DFT results

Crystal & Space group & Method & Remark & Result \\
\hline
indium oxide fluoride & Pmmn & rev-vdW-DF2 & - & unit cell volume 79.62 Å³; number of atoms in the cell 6 \\
Co$_{4}$Ir$_{2}$Pt & C2 & PBEsol & doubtful: it relaxed to a cell whose proportions differ from the given one's by over 8% & volume of the unit cell 169.3 Å³; number of formula units Z 2 \\
AlHf$_{4}$N$_{3}$ & P6$_{3}$/mmc & PBEsol & - & conventional cell volume 214.4 Å³; number of formula units Z 2 \\
BaAu2Pb2 & P21/m & PET-OMat-S (machine-learned potential) & - & unit cell volume (10 atoms) 295.3 Å³ \\
Al$_{3}$V$_{8}$ & C2/m & r2SCAN & - & unit cell volume (Z = 2) 303.2 Å³ \\
half-Heusler NiSbSc & F-43m & LDA & - & unit cell volume 211.8 Å³; number of atoms in the cell 12 \\
silicon mononitride & Pnnm & r2SCAN & - & conventional cell volume 99.61 Å³; number of formula units Z 4; volume per atom 12.45 Å³ \\
brannerite-type magnesium metavanadate & - & PBEsol & - & unit cell volume (Z = 2) 198.4 Å³; volume per atom 11.02 Å³ \\
FePt3Ga & C2/c & r2SCAN & - & cell volume 292.0 Å³; number of formula units Z 4 \\
HfCo3B2 & P6/mmm & MACE-MPA-0 (machine-learned potential) & - & unit cell volume 60.57 Å³; number of formula units Z 1 \\
CsLiZnF6 & P312 & PET-MAD-S 1.6 (machine-learned potential) & - & cell volume 149.2 Å³; number of formula units Z 1; volume per atom 16.58 Å³ \\
ilmenite-type MgSnO3 & R-3 & r²SCAN+D3(BJ) & - & volume of the conventional unit cell (hexagonal axes) 335.1 Å³; number of atoms in the cell 30 \\
Nb4WCN4 & P3m1 & PET-OMat-S (machine-learned potential) & - & unit cell volume 110.8 Å³; number of formula units Z 1; volume per atom 11.08 Å³ \\
Cr$_{3}$Ga & Pm-3n & r2SCAN & - & conventional cell volume (8 atoms) 114.7 Å³ \\
Ba$_{4}$Nb$_{2}$O$_{9}$ & P321 & MS2 & - & cell volume (45 atoms) 771.3 Å³; volume per atom 17.14 Å³ \\
Fe$_{3}$Pt & Immm & PBEsol & - & cell volume (Z = 2) 99.30 Å³ \\
BaCl$_{2}$O$_{4}$Sb$_{2}$Sr & Amm2 & HISS+SOC & - & volume of the conventional unit cell (20 atoms) 393.8 Å³; volume per atom 19.69 Å³ \\
fluorite-type CoSi2 & Fm-3m & SG4 & - & unit cell volume 149.4 Å³; number of formula units Z 4 \\
HfMoSi & Pnma & PBEsol & - & conventional cell volume (12 atoms) 194.0 Å³ \\
PdSbU & P6$_{3}$/mmc & r2SCAN & - & volume of the conventional unit cell 142.1 Å³; number of formula units Z 2 \\
Ge$_{2}$Nb$_{3}$ & P4/mbm & r²SCAN+rVV10 & - & unit cell volume 166.1 Å³; number of formula units Z 2; volume per atom 16.61 Å³ \\
LuRuSn & P4/nmm & LAK & - & conventional cell volume (6 atoms) 136.6 Å³ \\
CuLiMn$_{4}$Pt$_{2}$ & C222 & r2SCAN & - & conventional cell volume 222.9 Å³; number of formula units Z 2; volume per atom 13.93 Å³ \\
CrF$_{4}$Rb & C2/c & r²SCAN+U & - & unit cell volume (24 atoms) 354.7 Å³ \\
TlZnPuS3 & Cmcm & r²SCAN+rVV10 & - & cell volume V (Z = 4) 600.2 Å³; volume per atom 25.01 Å³ \\
AsPd$_{5}$Tl & P4/mmm & r2SCAN & - & unit cell volume (Z = 1) 115.6 Å³ \\
CrB-type CuZr & - & r2SCAN & - & cell volume V 139.2 Å³; number of atoms in the cell 8 \\
InAl3Ga3P4Sb3 & Cm & r2SCAN & - & unit-cell volume (28 atoms) 685.6 Å³; volume per atom 24.49 Å³ \\
AgCl$_{3}$Co & C2/c & r²SCAN+U+rVV10 & - & unit cell volume (Z = 8) 935.2 Å³ \\
As$_{4}$Ca$_{3}$SrZn$_{2}$ & Amm2 & r2SCAN & - & unit cell volume 583.7 Å³; number of formula units Z 2 \\
Tl2ZnCl4 & P21 & PBE & - & unit cell volume 448.2 Å³; number of formula units Z 2 \\
Cd$_{3}$SSe$_{2}$ & Cmc2$_{1}$ & r2SCAN & - & volume of the unit cell 663.6 Å³; number of atoms in the cell 24 \\